First-principles data

Ra₂GeO₄ (I4/mmm, #139) | PET-MAD-S 1.6 (machine-learned potential) | cell volume V (Z = 2): 224.6 Å³ | volume per atom: 16.04 Å³
Gd₃O₃N (Cmcm, #63) | r2SCAN | cell volume V (Z = 4): 413.6 Å³
Pd₅AgAu₆ (Cmmm, #65) | r2SCAN | cell volume V: 391.9 Å³ | number of atoms in the cell: 24
Ni₂SiO₅ (C2/m, #12) | r²SCAN+U | cell volume V (Z = 8): 748.8 Å³ | volume per atom: 11.70 Å³
Pt10InGa5 (P2/m) | r2SCAN | cell volume V: 245.1 Å³ | number of formula units Z: 1
CdZn₂S₃ (P3m1, #156) | PBE | cell volume V: 263.6 Å³ | number of formula units Z: 2 | volume per atom: 21.97 Å³
Sc₂CoAgSn₂ (Pmc2₁, #26) | r²SCAN+rVV10 | cell volume V: 237.0 Å³ | number of atoms in the cell: 12
CdGeAsP (I2₁2₁2₁, #24) | r²SCAN+rVV10 | cell volume V (16 atoms): 376.3 Å³
LaPtAl₂ (Cmcm, #63) | r2SCAN | cell volume V: 342.6 Å³ | number of formula units Z: 4 | volume per atom: 21.41 Å³
Sc₆Al₂O (Fm3̄m, #225) | PBEsol | cell volume V: 669.3 Å³ | number of atoms in the cell: 36
CoNiB₂ (Amm2, #38) | optB88-vdW | cell volume V: 63.74 Å³ | number of formula units Z: 2
NaAlTe2 (I4/mcm) | PBEsol | cell volume V: 447.3 Å³ | number of formula units Z: 4
Ca2BN2F (P4/nmm) | r2SCAN | cell volume V (12 atoms): 162.8 Å³
LaBi₂ (Cmce, #64) | PBEsol | cell volume V: 763.4 Å³ | number of formula units Z: 8
Sr4Fe3ZrO12 (Im-3) | PBE | cell volume V (Z = 2): 496.4 Å³
TiTa2C (P4/nmm) | PBEsol | cell volume V: 113.4 Å³ | number of atoms in the cell: 8 | volume per atom: 14.18 Å³
Rh₇Ni₂ (P3̄1m, #162) | PBEsol | cell volume V: 116.3 Å³ | number of formula units Z: 1 | volume per atom: 12.92 Å³
BaSr₂Zr₃O₉ (P4/mmm, #123) | r2SCAN | cell volume V: 217.4 Å³ | number of formula units Z: 1
Ti₂Se₃S (P3̄m1, #164) | r²SCAN+rVV10 | cell volume V: 256.8 Å³ | number of formula units Z: 2 | volume per atom: 21.40 Å³
KNa₂NbO₄ (I4̄2m, #121) | r2SCAN | cell volume V (16 atoms): 256.0 Å³
LaPd2Ga3 (P6/mmm) | r2SCAN | cell volume V (Z = 1): 110.0 Å³
CsAgSnCl₆ (P312, #149) | MACE-MPA-0 (machine-learned potential) | cell volume V (9 atoms): 328.7 Å³
ordered Nb₂Sn₀.₅Si₀.₅C (P6̄m2, #187) | r2SCAN | cell volume V: 119.2 Å³ | number of atoms in the cell: 8 | volume per atom: 14.90 Å³
LiPtIn₂ (Fm3̄m, #225) | PET-OMat-S (machine-learned potential) | cell volume V (Z = 4): 288.8 Å³ | volume per atom: 18.05 Å³